| crystal | space group | theory | result |
|---|---|---|---|
| Eu4OCl6 | P63mc | r2SCAN+rVV10 | field gradient Vzz (O) 0.64 ×10²¹ V/m²; field gradient's asymmetry (O) 0.00; quadrupole coupling size (O) 0.393 MHz; highest NQR line (O) 0.118 MHz |
| tetragonal WTi$_2$MgPb$_4$O$_{12}$ | I4/mmm | DFT (r2SCAN) | calculated band gap 2.21 eV |